We ran DFT-PBEsol on CsCl-type rhodium aluminide and found that its unit cell volume (Z = 1) is 26.25 Å³.

When tetragonal La5Y3O8H8 (space group P-4m2, no. 115) is calculated with DFT-PBE, the unit cell volume is 347.6 Å³ and the number of formula units Z is 1.

When ZrCrW (space group P-4m2) is calculated with DFT-PBEsol, the volume of the unit cell (Z = 4) is 197.4 Å³.

When YIrAl (space group P-62m) is calculated with DFT-PBEsol, the unit cell volume (Z = 3) is 168.2 Å³.

When rhombohedral Sc4RhCo2Hg (space group R-3m, no. 166) is calculated with DFT-r2SCAN, the conventional cell volume (hexagonal axes, 24 atoms) is 422.6 Å³.

We ran PET-OMAD-S+D3(BJ) (machine-learned potential) on monoclinic BiSbSeTe2 (space group P2/m, no. 10) and found that its cell volume V is 289.1 Å³ and its number of formula units Z is 2.

We ran DFT-HSE06 on monoclinic Mg2HfS3O (space group Cm, no. 8) and found that its cell volume V (Z = 2) is 296.5 Å³ and its volume per atom is 21.18 Å³.

We ran optB88-vdW on tetragonal Ca2La2Ru (space group P4/mmm, no. 123) and found that its unit-cell volume (5 atoms) is 175.5 Å³.